Calculated properties

Ca2NiGa2 in No. 12 was studied in r²SCAN, where its small-sphere absorption in water over the 400–700 nm range equals 26 μm²/μm³ and its small-sphere absorption in water over the 700–1350 nm range equals 5.8 μm²/μm³.